{"formula": "AgBiHgI6", "sg": "R3, rhombohedral", "xc": "HSE06 with spin-orbit coupling", "band gap with spin-orbit coupling in HSE06 [eV]": 1.74, "spin splitting at the valence edge in HSE06 [meV]": 1, "Rashba coefficient of the valence edge in HSE06 [eV Å]": 0.03, "spin splitting at the conduction edge in HSE06 [meV]": 368, "valley splitting of the valence edge in HSE06 [meV]": 0.000, "excess of the least direct gap over the band gap with spin-orbit coupling in HSE06 [eV]": 0.14}
{"formula": "AgInAl2Te5", "sg": "P1, triclinic", "xc": "HSE06 with spin-orbit coupling", "band gap with spin-orbit coupling in HSE06 [eV]": 1.73, "spin splitting at the valence edge in HSE06 [meV]": 32, "Rashba coefficient of the valence edge in HSE06 [eV Å]": 0.39, "share of the valence edge's spins on one axis in HSE06 [%]": 99, "overall share of the valence edge's spins on one axis in HSE06 [%]": 94, "spin splitting at the conduction edge in HSE06 [meV]": 2}
{"formula": "PbBi2Se4", "sg": "R-3m, rhombohedral", "xc": "HSE06 with spin-orbit coupling", "band gap with spin-orbit coupling in HSE06 [eV]": 0.22, "spin splitting at the valence edge in HSE06 [meV]": 0.000, "Rashba coefficient of the valence edge in HSE06 [eV Å]": 0.00, "spin splitting at the conduction edge in HSE06 [meV]": 0.000, "Rashba coefficient of the conduction edge in HSE06 [eV Å]": 0.00, "valley splitting of the valence edge in HSE06 [meV]": 0.000, "measured": "band gap = 0.32 eV"}
{"formula": "Ba4SbTe2F7", "sg": "R3m, rhombohedral", "xc": "HSE06 with spin-orbit coupling", "band gap with spin-orbit coupling in HSE06 [eV]": 0.64, "spin splitting at the valence edge in HSE06 [meV]": 24, "Rashba coefficient of the valence edge in HSE06 [eV Å]": 0.41, "share of the valence edge's spins on one axis in HSE06 [%]": 50, "overall share of the valence edge's spins on one axis in HSE06 [%]": 50, "spin splitting at the conduction edge in HSE06 [meV]": 10}
{"formula": "lithium telluride (Li2Te)", "sg": "Fd-3m, cubic", "xc": "HSE06 with spin-orbit coupling", "band gap with spin-orbit coupling in HSE06 [eV]": 1.40, "split-off energy of the valence edge in HSE06 [eV]": 0.446, "spin splitting at the valence edge in HSE06 [meV]": 0.000, "Rashba coefficient of the valence edge in HSE06 [eV Å]": 0.00, "spin splitting at the conduction edge in HSE06 [meV]": 0.000, "Rashba coefficient of the conduction edge in HSE06 [eV Å]": 0.00}
{"formula": "AuAsTe", "sg": "Pca21, orthorhombic", "xc": "HSE06 with spin-orbit coupling", "band gap with spin-orbit coupling in HSE06 [eV]": 0.78, "spin splitting at the valence edge in HSE06 [meV]": 53, "spin splitting at the conduction edge in HSE06 [meV]": 86, "valley splitting of the valence edge in HSE06 [meV]": 0.000, "excess of the least direct gap over the band gap with spin-orbit coupling in HSE06 [eV]": 0.11}
{"formula": "K2NiBr6", "sg": "Fm-3m", "xc": "HSE06 with spin-orbit coupling", "band gap with spin-orbit coupling in HSE06 [eV]": 0.67, "spin splitting at the valence edge in HSE06 [meV]": 0.000, "Rashba coefficient of the valence edge in HSE06 [eV Å]": 0.00, "spin splitting at the conduction edge in HSE06 [meV]": 0.000, "Rashba coefficient of the conduction edge in HSE06 [eV Å]": 0.00}
{"formula": "Cd2IBr", "sg": "P3m1", "xc": "HSE06 with spin-orbit coupling", "band gap with spin-orbit coupling in HSE06 [eV]": 2.49, "spin splitting at the valence edge in HSE06 [meV]": 46, "spin splitting at the conduction edge in HSE06 [meV]": 3, "Rashba coefficient of the conduction edge in HSE06 [eV Å]": 0.21, "share of the conduction edge's spins on one axis in HSE06 [%]": 50, "overall share of the conduction edge's spins on one axis in HSE06 [%]": 50}
{"formula": "Mg2GeTeBr4", "sg": "P-3m1, trigonal", "xc": "HSE06 with spin-orbit coupling", "band gap with spin-orbit coupling in HSE06 [eV]": 0.46, "spin splitting at the valence edge in HSE06 [meV]": 0.000, "Rashba coefficient of the valence edge in HSE06 [eV Å]": 0.00, "spin splitting at the conduction edge in HSE06 [meV]": 0.000, "Rashba coefficient of the conduction edge in HSE06 [eV Å]": 0.00, "valley splitting of the valence edge in HSE06 [meV]": 0.000}
{"formula": "Cs4HgTeF4", "sg": "P3m1", "xc": "HSE06 with spin-orbit coupling", "band gap with spin-orbit coupling in HSE06 [eV]": 0.90, "spin splitting at the valence edge in HSE06 [meV]": 0.000, "Rashba coefficient of the valence edge in HSE06 [eV Å]": 0.00, "spin splitting at the conduction edge in HSE06 [meV]": 32, "Rashba coefficient of the conduction edge in HSE06 [eV Å]": 1.09, "share of the conduction edge's spins on one axis in HSE06 [%]": 50}
{"formula": "Pb3Pt7Se12", "sg": "Cm, monoclinic", "xc": "HSE06 with spin-orbit coupling", "band gap with spin-orbit coupling in HSE06 [eV]": 1.05, "spin splitting at the valence edge in HSE06 [meV]": 36, "spin splitting at the conduction edge in HSE06 [meV]": 13, "linear coefficient of the conduction edge's spin splitting in HSE06 [eV Å]": 0.31, "share of Rashba's pattern in the conduction edge's spins in HSE06 [%]": 100, "share of the conduction edge's spins on one axis in HSE06 [%]": 53}
{"formula": "Ga2Te11(NH2)2", "sg": "P1, triclinic", "xc": "HSE06 with spin-orbit coupling", "band gap with spin-orbit coupling in HSE06 [eV]": 1.05, "spin splitting at the valence edge in HSE06 [meV]": 165, "spin splitting at the conduction edge in HSE06 [meV]": 68, "valley splitting of the valence edge in HSE06 [meV]": 165, "excess of the least direct gap over the band gap with spin-orbit coupling in HSE06 [eV]": 0.16}
{"formula": "ordered Mg0.5Zn0.5S", "sg": "I-42d, tetragonal", "xc": "HSE06 with spin-orbit coupling", "band gap with spin-orbit coupling in HSE06 [eV]": 3.91, "split-off energy of the valence edge in HSE06 [eV]": 0.083, "spin splitting at the valence edge in HSE06 [meV]": 0.000, "Rashba coefficient of the valence edge in HSE06 [eV Å]": 0.02, "spin splitting at the conduction edge in HSE06 [meV]": 0.000, "Rashba coefficient of the conduction edge in HSE06 [eV Å]": 0.00}